Task: estimate the r²SCAN+rVV10 result for the Mn-Co compound Mn₅Co₃ in Cmmm.
Answer: volume of the conventional unit cell (16 atoms) 193.3 Å³ and volume per atom 12.08 Å³